C13H10N4S5 [C2], at a pressure of 1 GPa / Hartree-Fock / theoretical smallest direct gap: 5.701 eV
Tl2ZrS3 [P21/m], hole transport / r2SCAN + SOC (remark: The undoped crystal's own electrons and holes change the coefficient by 10 μV/K or more up to 10¹⁸ per cm³ at 900 K, and the second set's often at heavier doping and lower temperature too. Those values hang on the gap, and on giving electrons and holes the same relaxation time. r2SCAN usually makes a gap too narrow. HSE06 gives these bands a gap of 1.31 eV) / Seebeck coefficient at 300 K (doping 1e+18 per cm³): 423 μV/K / Seebeck coefficient at 300 K (doping 1e+19 per cm³): 231 μV/K / Seebeck coefficient at 300 K (doping 1e+20 per cm³): 76 μV/K / Seebeck coefficient at 300 K (doping 1e+21 per cm³): 19 μV/K
Cd3PbSn2Se4Te2 [C2] / DFT-HSE06 / mean electron effective mass: 0.21 electron masses
Li2PbW3O12 [P2/c] / r2SCAN+U / volume: 11.5 Å³ per atom